crystal  symmetry  functional  remark  result
FeLi3O6Zn2  C2/m, no. 12  r2SCAN+U  -  unit cell volume (Z = 2) 214.8 Å³
AuPt  Pm-3m, no. 221  PET-OMat-S (machine-learned potential)  -  unit cell volume 33.70 Å³; number of formula units Z 1
chalcopyrite cadmium germanium phosphide  -  LDA  -  unit cell volume 348.8 Å³; number of atoms in the cell 16
Na3FeO3  P21/c  r2SCAN  -  unit cell volume 375.2 Å³; number of formula units Z 4; volume per atom 13.40 Å³
Co5MoTi6  Immm, no. 71  EAM (force field)  -  unit cell volume 353.8 Å³; number of formula units Z 2
BCoMn  Pnma, no. 62  PET-OMat-S (machine-learned potential)  not the ground state  unit cell volume (12 atoms) 109.0 Å³; volume per atom 9.085 Å³
CNb2S MAX phase  -  PET-OMat-S (machine-learned potential)  -  unit cell volume (8 atoms) 112.1 Å³
3C-SiC  F-43m  Tersoff (force field)  -  unit cell volume 78.38 Å³; number of formula units Z 4; volume per atom 9.797 Å³